## AuAg2Ba3 [Cmmm, orthorhombic]
r2SCAN results
energy above hull: 35 meV/atom
cohesive energy: 2.95 eV/atom
states at Fermi level: 0.92 per eV per atom
unenhanced Sommerfeld coefficient: 12.96 mJ/(mol K²)
density: 6.88 g/cm³
formation energy with spin-orbit coupling: -0.405 eV/atom

## Mn4O3F5 [Imm2]
r2SCAN+U results
energy above hull: 45 meV/atom
states at Fermi level: 0.07 per eV per atom
unenhanced Sommerfeld coefficient: 2.0 mJ/(mol K²)
density: 4.35 g/cm³

## CrBaSe2 [P4/nmm, tetragonal]
r2SCAN+rVV10 results
energy above hull: 35 meV/atom
cohesive energy: 4.37 eV/atom
states at Fermi level: 0.06 per eV per atom
unenhanced Sommerfeld coefficient: 0.56 mJ/(mol K²)
density: 5.30 g/cm³

## Ir6Ga3Sn2B2 [P-62m]
r2SCAN results
energy above hull: 0.0 meV/atom
cohesive energy: 5.81 eV/atom
states at Fermi level: 0.25 per eV per atom
unenhanced Sommerfeld coefficient: 7.5 mJ/(mol K²)
density: 13.72 g/cm³
formation energy with spin-orbit coupling: -0.394 eV/atom

## In3Ni5Ge2 [Cmcm, orthorhombic]
r2SCAN results
energy above hull: 54 meV/atom
cohesive energy: 4.01 eV/atom
states at Fermi level: 0.40 per eV per atom
unenhanced Sommerfeld coefficient: 9.4 mJ/(mol K²)
density: 8.85 g/cm³

## AlPd5Si [P4/mmm, tetragonal]
r2SCAN results
energy above hull: 22 meV/atom
cohesive energy: 4.79 eV/atom
states at Fermi level: 0.25 per eV per atom
unenhanced Sommerfeld coefficient: 4.20 mJ/(mol K²)
density: 9.40 g/cm³

## TiRuAs [Ima2]
r2SCAN results
energy above hull: 20 meV/atom
cohesive energy: 5.41 eV/atom
states at Fermi level: 0.50 per eV per atom
unenhanced Sommerfeld coefficient: 3.54 mJ/(mol K²)
density: 8.36 g/cm³

## Ga3NiY3Ge2 [P-62m, hexagonal]
r2SCAN results
energy above hull: 26 meV/atom
cohesive energy: 4.48 eV/atom
states at Fermi level: 0.44 per eV per atom
unenhanced Sommerfeld coefficient: 9.36 mJ/(mol K²)
density: 6.53 g/cm³

## IrOF2 [Pca21]
r2SCAN+rVV10 results
energy above hull: 43 meV/atom
cohesive energy: 4.38 eV/atom
states at Fermi level: 0.37 per eV per atom
unenhanced Sommerfeld coefficient: 3.44 mJ/(mol K²)
density: 9.09 g/cm³
formation energy with spin-orbit coupling: -1.359 eV/atom

## CoYBN [P4/nmm, tetragonal]
r2SCAN results
energy above hull: 0.0 meV/atom
cohesive energy: 6.11 eV/atom
states at Fermi level: 0.23 per eV per atom
unenhanced Sommerfeld coefficient: 2.12 mJ/(mol K²)
density: 6.40 g/cm³

## Cu2SrBaSb2 [P-3m1, trigonal]
r2SCAN+rVV10 results
energy above hull: 0.0 meV/atom
cohesive energy: 3.84 eV/atom
states at Fermi level: 0.06 per eV per atom
unenhanced Sommerfeld coefficient: 0.84 mJ/(mol K²)
density: 6.07 g/cm³
formation energy with spin-orbit coupling: -0.834 eV/atom

## Au6Cu5As [Immm, orthorhombic]
r2SCAN results
energy above hull: 79 meV/atom
cohesive energy: 3.55 eV/atom
states at Fermi level: 0.28 per eV per atom
unenhanced Sommerfeld coefficient: 7.9 mJ/(mol K²)
density: 14.35 g/cm³
formation energy with spin-orbit coupling: 0.019 eV/atom

## Ti6IrN [P-1]
r2SCAN results
energy above hull: 52 meV/atom
cohesive energy: 5.80 eV/atom
states at Fermi level: 0.65 per eV per atom
unenhanced Sommerfeld coefficient: 12.16 mJ/(mol K²)
density: 6.90 g/cm³
formation energy with spin-orbit coupling: -0.802 eV/atom

## Ir4NiCa15O24 [C2, monoclinic]
r2SCAN+U results
energy above hull: 42 meV/atom
states at Fermi level: 0.19 per eV per atom
unenhanced Sommerfeld coefficient: 19.8 mJ/(mol K²)
density: 5.45 g/cm³
formation energy with spin-orbit coupling: -2.585 eV/atom

## TiZrSbP [P-3m1, trigonal]
r2SCAN results
energy above hull: 14 meV/atom
cohesive energy: 5.21 eV/atom
states at Fermi level: 0.30 per eV per atom
unenhanced Sommerfeld coefficient: 2.88 mJ/(mol K²)
density: 6.16 g/cm³
formation energy with spin-orbit coupling: -1.139 eV/atom

## Ga2Ru3Hf2 [C2/m, monoclinic]
r2SCAN results
energy above hull: 89 meV/atom
cohesive energy: 5.93 eV/atom
states at Fermi level: 0.53 per eV per atom
unenhanced Sommerfeld coefficient: 8.68 mJ/(mol K²)
density: 11.8 g/cm³
formation energy with spin-orbit coupling: -0.602 eV/atom